Calculated properties

Calculations on In₂Cd₂Mg₄Te (space group I4/mmm) with PBE yield a magnetic moment of 0.00 μB/formula unit.